First-principles data

1. Nb6B2C (space group P-31m): r2SCAN meta-GGA unit cell volume 132.0 Å³, number of formula units Z 1, volume per atom 14.67 Å³
2. Sr2MnO3F (space group P4/nmm): PBE+U unit cell volume (14 atoms) 201.6 Å³
3. LaAu3Zn5 (space group Pnma): r2SCAN meta-GGA unit cell volume (Z = 4) 658.8 Å³
4. zirconium orthogermanate (ZrGeO4) (space group P-4m2): DFT (PBE) unit cell volume (Z = 1) 65.75 Å³